r2SCAN+rVV10 gives CaPdAs (I4_1md, no. 109) a conventional cell volume of 253.0 Å³ and a number of formula units Z of 4. r2SCAN meta-GGA gives ZnZrNb2O8 (P2, no. 3) a cell volume (Z = 1) of 139.8 Å³. r2SCAN meta-GGA predicts that CdGa2GeN4 (I-42m, no. 121) has a volume of the conventional unit cell of 196.2 Å³ and a number of atoms in the cell of 16. r2SCAN meta-GGA gives PuAu2Si2 (I4/mmm, no. 139) a unit cell volume of 187.1 Å³, a number of atoms in the cell of 10 and a volume per atom of 18.71 Å³. MACE-MPA-0 (machine-learned potential) gives CaSc2Zn9 (C2/m, no. 12) a volume of the unit cell (Z = 2) of 411.2 Å³ and a volume per atom of 17.13 Å³. DFT (PBEsol) predicts that Ag3Al (Imm2) has a unit cell volume of 129.9 Å³, a number of atoms in the cell of 8 and a volume per atom of 16.24 Å³. PBEsol+U gives Zn2SSe (P-4m2, no. 115) a volume of the unit cell of 81.17 Å³ and a number of formula units Z of 1. r2SCAN meta-GGA predicts that SrSb2SnO6 (R3) (remark: doubtful) has a cell volume V (hexagonal axes, Z = 3) of 543.8 Å³. r2SCAN meta-GGA gives CaGaO(BO3) (Ccc2, no. 37) a unit cell volume (56 atoms) of 751.5 Å³. WC predicts that Cs2Cd2F4BrCl (I4mm, no. 107) has a volume of the unit cell of 505.1 Å³ and a number of atoms in the cell of 20. SCAN gives MgLaAuGa (F-43m) a conventional cell volume of 358.7 Å³, a number of formula units Z of 4 and a volume per atom of 22.42 Å³. r2SCAN meta-GGA predicts that La2Pt2SbAs (C2/m) has a cell volume of 577.1 Å³ and a number of formula units Z of 4.